Calculations on Ni5GeSb (space group No. 123) with r²SCAN yield a modulus of rigidity (G) of 63.5 GPa, a Young's modulus E of 170 GPa, a ν of 0.34, a mass per unit volume of 8.95 g/cc, a bulk modulus B of 170 GPa and a universal anisotropy index A^U of 0.76.
Calculations on ZrWMoO8 (space group P3m1) with r2SCAN+rVV10 yield an electron density-of-states effective mass of 2.2 m₀, a 300 K effective density of conduction-band states NC of 8.1e+19 cm^-3, an E_CB2 − E_CB1 of 0.00 eV, a hole eff. mass of 4.3 m₀, an effective hole mass for density of states calculations of 13 m₀ and an effective valence band density of states (300 K) of 1.2e+21 cm^-3.
Calculations on Nb2C (space group No. 164) (-2.4% strain applied along the [0001] axis) with r²SCAN yield an average transverse strain of 0.534 %.
With r²SCAN, we obtain for Zr2Au6Al (space group C2/m) a modulus of rigidity (G) of 38.0 GPa, a Young's modulus E of 105 GPa, a ν of 0.38, a mass per unit volume of 14.1 g/cc, a bulk modulus B of 151 GPa and a universal anisotropy index A^U of 4.0.
Calculations on R-3m Bi(0001) on Im-3m W(110), fit 3 with r2SCAN+rVV10 yield a work of separation W_sep of 1.47 J m-2, a smallest cross-interface atomic separation of 2.78 angstrom and a contact potential difference (CPD) of -0.864 eV.
Calculations on La3YLu2O9 (space group No. 156) (-1% equibiaxial strain in (10-10)) with HSE yield a computed VBM–CBM gap of 5.29 eV.
Calculations on half-Heusler GdNiBi with r²SCAN yield an average on-site IFC (Gd) of 128 N/m, an average on-site IFC (Ni) of 71 N/m and an average on-site IFC (Bi) of 129 N/m.
With r²SCAN, we obtain for the (01-12) surface of Co2Si3 (space group P-3m1) (no spin) an electron work function of 5.07 eV.
Calculations on InGaAl2BAs5 (space group No. 8) with PET-OMAD-S (machine-learned potential) yield an arithmetic mean of the Voigt and Reuss shear moduli of 39.33 GPa, a Young's modulus E in the Hill approximation of 99.43 GPa, a ν_VRH of 0.264, a hardness (Vickers, empirical estimate) of 5.939 GPa, an aggregate compressional wave velocity VP of 5.062 km/s and a transverse sound velocity vt of the polycrystalline aggregate of 2.867 km/s.
Calculations on maslovite (BiPtTe) with r2SCAN+rVV10 yield a surface energy γ of the lowest-energy face in its most stable termination of 0.53 J m-2 and a work function of the most stable termination of the lowest-energy surface of 4.42 eV.
With GGA-PBEsol, we obtain for Bi4SeTe5 (space group No. 12) a ΔEf of -0.15 eV per atom.
With HSE, we obtain for GaSnMoO6 (space group No. 102) a maximum absolute site-projected moment within Mo spheres of 0.54 μ_B.
With Eliashberg theory (on r2SCAN's linear response, with PBEsol's spin-orbit correction), we obtain for Li2PtGa (space group No. 216) a Sommerfeld constant from r2SCAN with any spin-orbit coupling correction included of 4.31 mJ/(mol K²), an anisotropic Eliashberg Tc with the r2SCAN functional (incl. SOC correction, if any) of 0.4 K, a λep of 0.426, a Tc from the isotropic Eliashberg equations using r2SCAN with any SOC correction applied of 0.4 K, a London magnetic penetration depth of the defect-free crystal (r2SCAN plus any SOC correction) of 32 nm and a r2SCAN superconducting coherence length in the clean limit, including any spin-orbit correction of 2545 nm.
Calculations on holes in Pt2GeO6 (space group C2/m) with HSE06 + SOC yield a peak τ-scaled power factor σS²/τ at room temperature of 16 ×10¹⁰ W/(m K² s), a peak τ-scaled power factor σS²/τ at 600 K of 28 ×10¹⁰ W/(m K² s) and a peak τ-scaled power factor σS²/τ at 900 K of 32 ×10¹⁰ W/(m K² s).
Calculations on CsNa2TiBr6 (space group P1) with r2SCAN+U+rVV10 yield an effective valence band density of states (300 K) of 3.7e+20 cm^-3, a separation of the two highest valence bands in the VBM spin channel of 0.85 eV and an absolute VBM↑–VBM↓ separation of 0.94 eV.
With r2SCAN+rVV10, we obtain for Ge2Te3 (space group No. 162) a pressure coefficient dω/dp of the highest optical phonon of 5.9 cm-1/GPa, a Grueneisen coefficient of the highest-lying vibrational mode of 0.59, a minimum mode Grüneisen parameter for frequencies at or above 50 cm-1 of -0.3 and a K of 27 GPa.
Calculations on Y2NiAlO6(001) surface (space group No. 14) (terminated by a half-occupied layer of O over NiAl and, on the other side, terminated by a half-occupied layer of O over Y2O2) with r2SCAN+U yield an average surface energy of the two slab faces of 1.66 J m-2 and a mean direction-averaged surface stress (tensile positive) of 1.3 N/m.
Calculations on the vacancy–Ga complex (V_Zn–Ga_Zn) in InGaZnO4 (space group No. 10) (long-range-ordered alloy) with r²SCAN yield a complex binding energy (positive means attraction) for Ga_Zn (q = +1) + V_Zn (q = -2) → (Ga_Zn-V_Zn) (q = -1) of 0.89 eV.
Calculations on BiSnSe2 (space group No. 166) with r2SCAN+rVV10 yield a net magnetic moment μ of 0.00 Bohr magnetons per atom.
Calculations on PaO2Br (space group No. 63) with r2SCAN+rVV10 yield an effective electron mass in the c direction of 8.4 m₀ and an effective mass of electrons along the crystallographic a axis of 15 m₀.
With r2SCAN+rVV10 with HSE06 band edges, we obtain for a WC(10-10)/VFeSb(100) stack (remark: this method failed a lab check: a barrier's change between two metals on one substrate) a Schottky barrier height for electrons of 0.94 eV and a Schottky barrier height for holes of 0.50 eV.
Calculations on Bi2OSF2 (space group No. 26) with r²SCAN (remark: signs depend on the cell's orientation) yield a d33 (SHG) of -15.6 pm/V, a d32 (SHG) of 6.09 pm/V and a d31 (SHG) of -4.23 pm/V.
Calculations on Mg3PdO2(BO3)2 (space group C2/m) with HSE yield a high-frequency dielectric constant of 4.19, an index of refraction of 2.05, a birefringence of 0.361, a sub-bandgap reflectance of 0.118 and an electronic polarizability of 16.7 Å³ per formula unit.
Calculations on K2LiOCl (space group No. 123) with r2SCAN shifted to the HSE06 gap yield an ordinary refractive index at 589 nm of 1.65 and a real part of the refractive index for E ∥ c at 589 nm of 1.61.
With r2SCAN with HSE06 band edges, we obtain for YNi on top of diamond(001) (remark: this method failed its lab check) a Schottky barrier height for electrons of 4.71 eV and a Schottky barrier height for holes of 0.58 eV.
Calculations on C13H14Cl2N2Zn (space group No. 11) with r2SCAN+rVV10 yield a modulus of rigidity (G) of 3.3 GPa, a Young's modulus E of 9.2 GPa, a ν of 0.38, a mass per unit volume of 1.68 g/cc, a bulk modulus B of 11.9 GPa and a universal anisotropy index A^U of 3.2.
With HSE, we obtain for Mn2GeO4 (space group No. 55) a high-frequency dielectric constant of 4.16, an index of refraction of 2.04, a birefringence of 0.032, a sub-bandgap reflectance of 0.117 and an electronic polarizability of 8.85 Å³ per formula unit. In experiments on it, the refractive index is 2.04 (high-pressure form, orthorhombic, mean index).
With r2SCAN + SOC, we obtain for Ni8RuS8 (space group Fm-3m) an orbital contribution to the Ni magnetic moment with spins oriented along the a axis of 0.004 μ_B and an orbital contribution to the Ru magnetic moment with spins oriented along the a axis of 0.005 μ_B.
With r²SCAN, we obtain for Y3Cu2Ga (space group P-3m1) a density of states at the Fermi level of 0.54 per eV per atom.
With r²SCAN, we obtain for Sr3CaZn2 (space group No. 99) a modulus of rigidity (G) of 14.5 GPa, a Young's modulus E of 35.4 GPa, a ν of 0.22, a mass per unit volume of 3.39 g/cc, a bulk modulus B of 21.1 GPa and a universal anisotropy index A^U of 0.15.
With r2SCAN with HSE06 band edges, we obtain for interstitial N in GaAlN2 (space group P3m1) a zero-phonon line for electron capture in charge state 0 of 1.59 eV, an E_rel (e⁻ capture at q = 0) of 0.82 eV, an avg. phonon energy (e⁻ capture at q = 0) of 93 meV, a lower bound to the Huang-Rhys S factor for electron capture at a centre in charge state 0 of 8.8, a classical electron capture barrier ΔEb (initial charge 0) of 0.18 eV and a PL peak position for radiative electron capture by the 0 charge state of 0.77 eV.
With r²SCAN, we obtain for Sc4NiB14 (space group No. 128) an average interband contribution to Im(ε) in the 800–2500 nm range of 29.